Calculated properties

Zn7GaCrSn3ON11 [Pmn21] / MS2 / net magnetic moment 0.00 μB per formula unit
tetragonal Pr3La [I4/mmm] / r²SCAN (remark: 4f moments left out) / total magnetic moment 0.00 μB per formula unit
orthorhombic AlY6Si2 [Immm] / r²SCAN / total magnetic moment 0.29 μB per formula unit
tetragonal Os2LaRbO7 [P4/mmm] / r²SCAN / total magnetic moment 0.00 μB/formula unit
Cs3YBr6 [P42/m] / r2SCAN+rVV10 / magnetic moment 0.00 μB/formula unit
gadolinium orthoferrite (FeGdO3) / revPBE (remark: in its own antiferromagnetic order) / magnetic moment per formula unit 0.00 μB
orthorhombic MgB7 [Imma] / r2SCAN+rVV10 / total magnetic moment per formula unit 0.00 μB
tetragonal Ir4Fe4Cr [I4/mmm] / r²SCAN (remark: doubtful: two programs disagree under PBEsol; another spin order may be lower) / total magnetic moment 10.30 μB per formula unit
triclinic InTlGe2Se6 [P1] / r2SCAN+rVV10 / net magnetic moment 0.00 μB per formula unit
cubic FeMn3Co4 [Im-3m] / LDA (remark: another spin order may be lower) / total spin moment per formula unit 16.36 μB
tetragonal ZnCdGe2As4 [I-4] / HSE06+D3 / net moment 0.00 μB/formula unit
La3Re2O10 [C2/m] / PBE / total magnetic moment 0.00 μB per formula unit
monoclinic Ni5Co2Hf2 [C2/m] / r²SCAN (remark: the magnetic order is undecided) / total magnetic moment 0.00 μB per formula unit
orthorhombic GaCuSi2As4 [Pmn21] / r²SCAN / magnetic moment 0.00 μB per formula unit
orthorhombic GaFe3N [Cmcm] / BLYP / total spin moment per formula unit 5.45 μB
Lu2Cr3O12 [R32] / r2SCAN+U / total magnetic moment 0.00 μB/formula unit